First-principles data

compound & space group & functional & volume of the conventional unit cell [Å³] & number of atoms in the cell & volume per atom [Å³] \\
\hline
calcium manganese zinc phosphide (CaMnZnP$_{2}$) & P2$_{1}$/m, No. 11 & r2SCAN meta-GGA & 192.5 & 10 & 19.25 \\